Simulation summary

| formula | symmetry | method | lowest direct QP gap from one-shot GW starting from r2SCAN [eV] | Eg,dir − Eg (G0W0 on r2SCAN) [eV] |
|---|---|---|---|---|
| Cd2Sb2O7 | Fd-3m | G0W0@r2SCAN | 2.91 | 0.15 |
| orthorhombic Al3OF7 | Pmn21 | G0W0@r2SCAN | 10.69 | 0.00 |